First-principles data

Compound, Space group, Theory, Magnetic moment [μB per atom]
hafnium monoxide, Fm3̄m, r²SCAN, 0.00
Na₂NpO₂F₄, C2/m, r²SCAN, 0.00
Ba2Bi, P4/nmm, r2SCAN+rVV10, 0.00
Zr₅Fe₂Bi, I4/mcm, r²SCAN, 0.00
Ca₈Ga₂Sn, C2/m, r²SCAN, 0.15
Na₄BeC₁₂H₄(BH₄), P3m1, r2SCAN+rVV10, 0.00
TiCo2, Pnma, GGA-PBEsol, 0.20
GdOCl, P4/nmm, GGA-PBEsol, 2.33
YFeF₆, Fm3̄m, r2SCAN+U, 0.00
K₅NaHg₃PbSn₂, Ama2, r2SCAN+rVV10, 0.00
Fe₅Si₂S, P4/mmm, r²SCAN, 0.00
LiCaRuF₆, P3̄1c, r²SCAN, 0.11